Computed values

We ran HSE06 hybrid DFT on InMgHo (P-62m, No. 189) and found that its electrical conductivity per relaxation time σ/τ of the undoped material at 300 K is 79 ×10¹⁸ per Ω m s, its electrical conductivity per relaxation time σ/τ of the undoped material at 600 K is 79 ×10¹⁸ per Ω m s and its electrical conductivity per relaxation time σ/τ of the undoped material at 900 K is 79 ×10¹⁸ per Ω m s.
We ran r2SCAN meta-GGA on Fe8CrSc3 (R3m, No. 160) and found that its magnetization is 0.85 T and its spin polarization at the Fermi level is -64 %.
When AuBa2Si3 (Fmmm, No. 69) is calculated with r2SCAN meta-GGA, the interband imaginary permittivity ε″ at 0.5 eV is 10, the interband imaginary permittivity ε″ at 0.75 eV is 26, the interband imaginary permittivity ε″ at 1 eV is 15, the interband imaginary permittivity ε″ at 1.25 eV is 12, the interband imaginary permittivity ε″ at 1.5 eV is 14 and the interband imaginary permittivity ε″ at 2 eV is 14.
We ran rVV10 on C2H8N2 (P2_1/c, No. 14) (at 4 GPa) (remark: doubtful) and found that its directional harmonic mean hole mass ⟨1/mh*⟩⁻¹ is 1.017 m_e.
We ran r2SCAN meta-GGA on BaSb2B4O12 (C2/c) and found that its average Bader charge of Ba is 1.73 e, its average Bader charge of Sb is 3.18 e, its average Bader charge of B is 2.43 e and its average Bader charge of O is -1.48 e.
When ZnHCl (P2_1/c, No. 14) is calculated with r2SCAN+rVV10, the conduction-band effective mass at 3° from the c axis is 0.38 m_e, the b-axis electron effective mass is 0.43 m_e and the CB effective mass me* at 3° from the a* direction is 0.56 m_e.
We ran HISS on a (1 1 1)-oriented Sc6Mg2N surface (Fm-3m, No. 225) (20.9 Å film) and found that its theoretical band-gap energy is 0.00 eV.
We ran r2SCAN meta-GGA on SrSiB2O6 (R-3, No. 148) and found that its largest phonon frequency in the Brillouin zone is 1429 cm-1, its maximum ωLO(Γ) is 1429 cm-1, its mean vibrational frequency is 578 cm-1, its Debye temperature from the first moment of the phonon density of states is 1109 K, its largest frequency gap in the phonon band structure is 210 cm-1 and its ZPE is 107.6 meV atom⁻¹.
When InB7P6As2 (P3m1, No. 156) (-0.8% biaxial strain in the (0001) plane) is calculated with rev-vdW-DF2, the D(E) averaged from about 0.4 eV below to about 0.4 eV above EF is 0.112 states/eV per atom, the strain-induced change in total energy is 1.998 meV atom⁻¹ and the average in-plane stress (σxx + σyy)/2 (tensile > 0) is -2.848 GPa.
When AlGa2LuO6 (R-3, No. 148) is calculated with MACE-MPA-0 (machine-learned potential), the bulk modulus is 161 GPa.
We ran r2SCAN meta-GGA on Zr5Ga6 (Cmmm) and found that its Zr 4d PDOS per atom integrated over occupied states is 3.0, its centroid of the occupied Zr 4d PDOS (EF = 0) is -1.56 eV, its Ga 4s PDOS per atom integrated over occupied states is 1.0, its centroid of the occupied Ga 4s PDOS (EF = 0) is -6.89 eV, its Ga 4p PDOS per atom integrated over occupied states is 2.4 and its centroid of the occupied Ga 4p PDOS (EF = 0) is -2.68 eV.
We ran r2SCAN meta-GGA on the aluminum–nitrogen complex (AlHf–NO) in monoclinic HfO2 and found that its metastable (1+/2+) thermodynamic transition level above the valence band edge is 1.70 eV, its metastable (0/1+) thermodynamic transition level above the valence band edge is 1.54 eV, its metastable (1−/0) thermodynamic transition level above the valence band edge is 1.43 eV and its metastable (2−/1−) thermodynamic transition level above the valence band edge is 1.60 eV.